First-principles data

When CaPd2PSb (space group I4mm) is calculated with DFT (PBEsol) (remark: without LO-TO splitting), the ω_max(Γ) is 308 cm-1.